{"compound": "Te2As2S", "system": "2D form, bilayer, parallel stacking, Te over S", "method": "r²SCAN+D3(BJ)", "computed direct band gap [eV]": 1.048}
{"compound": "Sr3Cu2Zn9", "space_group": "Immm, #71", "method": "r²SCAN", "N(E_F) [per eV per atom]": 0.46}
{"compound": "Ba4Ga4Al", "space_group": "P4_2/n, #86", "method": "r²SCAN", "shortest Ga–Al distance [Å]": 2.62, "shortest Ba–Al distance [Å]": 3.33}
{"compound": "Ce2CoRu3", "space_group": "R-3m, #166", "method": "r²SCAN", "net spin moment [μB/atom]": 0.29}
{"compound": "AgPbSeF", "space_group": "P4/nmm, #129", "method": "r²SCAN", "bulk modulus K [GPa]": 63}
{"compound": "La9MgIn2", "space_group": "P4/mmm, #123", "method": "r²SCAN", "PDOS(E_F) of lanthanum 5d orbitals per eV per atom of La": 1.14, "PDOS(E_F) of lanthanum 4f orbitals per eV per atom of La": 0.11, "PDOS(E_F) of indium 5s orbitals per eV per atom of In": 0.013, "PDOS(E_F) of indium 5p orbitals per eV per atom of In": 0.41}
{"compound": "Zr-terminated orthorhombic perovskite-type SrZrO3 (101)–Zn (0001) interface", "method": "r²SCAN+rVV10 with HSE06 band edges", "E_c − E_F at the interface [eV]": 1.97}
{"compound": "(010)-oriented Sr7Mn4O12 surface", "space_group": "P2_1/c, #14", "system": "O termination above O, SrMn and O", "method": "r²SCAN+U", "specific surface energy [J/m^2]": 1.75}
{"compound": "Sr2Pt2Ga3Sn", "space_group": "Cm, #8", "method": "r²SCAN", "average partial charge on strontium by Bader partitioning [e]": 1.38, "average partial charge on platinum by Bader partitioning [e]": -1.51, "average partial charge on gallium by Bader partitioning [e]": 0.09, "average partial charge on tin by Bader partitioning [e]": 0.00}
{"compound": "Ti4CN", "space_group": "P2_1/c, #14", "method": "r²SCAN", "PDOS(E_F) of titanium 3d orbitals per eV per atom of Ti": 0.72, "PDOS(E_F) of carbon 2p orbitals per eV per atom of C": 0.056, "PDOS(E_F) of nitrogen 2p orbitals per eV per atom of N": 0.042}
{"compound": "CuAu-I ordered In0.5Ga0.5As", "space_group": "P-4m2, #115", "system": "V_Ga–Si_Ga complex, modeled as an ordered alloy", "method": "HSE", "remark": "Si_Ga–v_Ga can rearrange into a lower defect; v_Ga can rearrange into a lower defect", "binding energy E_b (energy released on pairing) for Si_Ga^• + V_Ga′′ -> (Si_Ga-V_Ga)′ [eV]": 0.71}
{"compound": "K3Pb2PaTe6", "space_group": "C2/m", "method": "r²SCAN+rVV10", "formation energy from the elements [eV atom⁻¹]": -1.02}
{"compound": "SrSn0.5Ti0.5O3–KTaO3 heterointerface (substrate: GdScO3(001))", "method": "a dielectric-dependent hybrid with spin–orbit coupling", "remark": "this method failed a lab check: barrier for electrons", "conduction band offset ΔE_c (positive if lower in SrSn0.5Ti0.5O3) [eV]": -1.30}
{"compound": "Y8IrIn2", "space_group": "C2/m, #12", "method": "r²SCAN", "average partial charge on yttrium by Bader partitioning [e]": 1.06, "average partial charge on iridium by Bader partitioning [e]": -3.51, "average partial charge on indium by Bader partitioning [e]": -2.50}
{"compound": "SrPtIn4", "space_group": "Cmcm", "system": "(010) surface", "method": "r²SCAN", "work function [eV]": 4.05}
{"compound": "ScMnRh2", "space_group": "P4/mmm, #123", "method": "r²SCAN", "shortest Mn–Rh distance [Å]": 2.70, "shortest Sc–Rh distance [Å]": 2.70}